HSE predicts that tetragonal Hf1 Ni2 Si4 Zr1 [P4mm, tetragonal] has a volume of the unit cell of 119.4 Å³, a number of formula units Z of 1 and a volume per atom of 14.93 Å³. SevenNet-l3i5 (machine-learned potential) gives Na2Mn2CS [P4mm] (remark: doubtful: it relaxed to a cell whose proportions differ from the given one's by over 8%) a unit cell volume (Z = 1) of 114.8 Å³. MACE-MPA-0 (machine-learned potential) gives tetragonal Co3 Mn1 [P4/mmm, tetragonal] a unit cell volume (8 atoms) of 92.41 Å³ and a volume per atom of 11.55 Å³. r²SCAN predicts that 4H-Ag [P63/mmc] has a conventional cell volume (4 atoms) of 69.25 Å³ and a volume per atom of 17.31 Å³. r²SCAN gives tetragonal Al1 Mg4 Sc3 [I4/mmm, tetragonal] a unit cell volume (16 atoms) of 354.7 Å³ and a volume per atom of 22.17 Å³. GGA-PBEsol gives orthorhombic Fe4 N1 [Cmce, orthorhombic] a unit cell volume (60 atoms) of 600.0 Å³. GGA-PBE predicts that cubic Al2 Ir1 [Fm3̄m, cubic] has a unit cell volume (Z = 4) of 204.6 Å³. r²SCAN gives rhombohedral Bi2 Hf2 O9 Rb4 [R3̄m, rhombohedral] a unit cell volume (hexagonal axes, 51 atoms) of 919.5 Å³. r²SCAN predicts that monoclinic La1 Pd2 Sn2 [C2/m, monoclinic] has a unit cell volume (Z = 2) of 231.2 Å³. r²SCAN predicts that Mg4STe3 [Cm] has a unit cell volume of 490.2 Å³ and a number of atoms in the cell of 16. r²SCAN predicts that tetragonal C1 Cr2 Ge1 La1 Si1 [P4mm, tetragonal] has a cell volume V of 92.30 Å³ and a number of formula units Z of 1. EAM (force field) predicts that cubic Co3 W1 [Pm3̄n, cubic] has a cell volume V of 102.3 Å³, a number of formula units Z of 2 and a volume per atom of 12.78 Å³. r²SCAN+U+rVV10 gives monoclinic Co1 Cs3 I1 O3 [P2₁/m, monoclinic] a volume of the unit cell (Z = 2) of 488.3 Å³. GGA-PBEsol predicts that fcc Ba has a cell volume (4 atoms) of 232.8 Å³. GGA-PBEsol predicts that trigonal Ag1 Al1 [P3m1, trigonal] has a unit-cell volume (4 atoms) of 65.28 Å³. r²SCAN gives hexagonal Al1 Ga1 Sr1 [P6̄m2, hexagonal] a unit cell volume of 80.34 Å³ and a number of formula units Z of 1. HSE gives monoclinic As1 Cs2 P1 Zn2 [C2/m, monoclinic] a unit cell volume (24 atoms) of 719.8 Å³. GGA-PBEsol gives orthorhombic ordered Hf₀.₂₅Zr₀.₇₅Si [Pmmn, orthorhombic] a unit-cell volume (16 atoms) of 280.6 Å³. DFT-LDA gives monoclinic As2 Ga2 Se3 Te3 [P2/m, monoclinic] a cell volume of 237.9 Å³ and a number of formula units Z of 1. GGA-PBEsol gives monoclinic C8 Hf5 Ta1 W2 [P2/m, monoclinic] a cell volume of 183.3 Å³ and a number of atoms in the cell of 16. GGA-PBEsol gives monoclinic Ca1 Ga1 H5 [P2₁, monoclinic] a unit cell volume of 141.1 Å³, a number of formula units Z of 2 and a volume per atom of 10.08 Å³. GGA-PBE predicts that Sb2SiO5 [Cmc21] has a conventional cell volume (32 atoms) of 451.6 Å³. r²SCAN+D3(BJ) predicts that rhombohedral La2 S1 Te2 [R3̄m, rhombohedral] has a unit cell volume (hexagonal axes, 15 atoms) of 532.6 Å³. r²SCAN predicts that vacancy-ordered double perovskite Cs₂SnCl₆ has a conventional cell volume of 1143 Å³ and a number of formula units Z of 4. PBEsol+D3(BJ) predicts that tetragonal Ba1 Bi1 F1 Zn1 [P4/nmm, tetragonal] has a unit cell volume (8 atoms) of 185.4 Å³. GGA-PBE predicts that MnNi2Ge2 [Cmcm] has a cell volume of 283.7 Å³ and a number of formula units Z of 4. r²SCAN+rVV10 gives NaSrP [P-62m] a volume of the conventional unit cell (Z = 3) of 225.5 Å³. r²SCAN gives orthorhombic Ba2 O7 Sb2 [Imma, orthorhombic] a unit cell volume (Z = 4) of 652.1 Å³ and a volume per atom of 14.82 Å³. DFT-LDA predicts that MgK2ZnF6 [Fm-3m] has a unit cell volume of 496.1 Å³ and a number of atoms in the cell of 40. GGA-PBEsol gives monoclinic Fe1 K1 Se2 [C2/c, monoclinic] a unit-cell volume (16 atoms) of 409.9 Å³. r²SCAN+D3(BJ) predicts that In5SbTe9 [P31m] has a conventional cell volume (15 atoms) of 482.1 Å³. r²SCAN+U predicts that orthorhombic F4 Fe1 H1 [Imma, orthorhombic] has a cell volume V (24 atoms) of 236.6 Å³.